Simulation summary

alpha-beryllium sulfate; DFT (PBEsol); lowest zone-center optical phonon frequency (negative if imaginary): 170.2 cm⁻¹; mean electronic dielectric constant ε∞: 2.416; average κL at room temperature: 14.30 W/m-K; in-plane (⊥ c) lattice thermal conductivity at room temperature: 15.19 W/m-K; c-axis lattice thermal conductivity at room temperature: 12.50 W/m-K; lattice thermal conductivity (κxx + κyy + κzz)/3 at room temperature with one isotope per element: 14.32 W/m-K